Computed values

crystal  space group  method  remark  net magnetic moment [μB per formula unit]
CaMgNi4  F-43m  r²SCAN  -  1.38
Sr2HfNbO6  Fm-3m  r²SCAN  -  0.27
Co<sub>5</sub>Ir  P-3m1  r²SCAN  -  0.00
Fe<sub>2</sub>MnPd<sub>4</sub>Pt<sub>5</sub>  Pmm2  LDA  another spin order may be lower  12.66
CuLaSn  P6<sub>3</sub>/mmc  r²SCAN  -  0.00
CrF<sub>6</sub>Ge  R-3  r²SCAN  another spin order may be lower  4.0
Y3Sc2Al5B20  C2/m  r²SCAN  -  0.00
KO<sub>6</sub>VW  Cm  r²SCAN+rVV10  -  0.00
As<sub>2</sub>CoEuMn  I-4m2  r²SCAN  another spin order may be lower  10.92
AcAsORh  P4/nmm  PBEsol  the magnetic order is undecided  0.19
alpha-BaP<sub>2</sub>Zn<sub>2</sub>  -  r²SCAN  -  0.00
Bi<sub>3</sub>La<sub>10</sub>Sn<sub>3</sub>  P-62m  r²SCAN  -  6.41
BeO<sub>8</sub>P<sub>2</sub>Sn  P-4  r²SCAN+rVV10  -  0.00
Co<sub>7</sub>IrPd<sub>24</sub>  Pm-3m  r²SCAN  -  24.13
MoReSe<sub>8</sub>W<sub>2</sub>  P3m1  PBE+D3(BJ)  -  0.21
FeNi  C2/m  PBEsol  -  3.24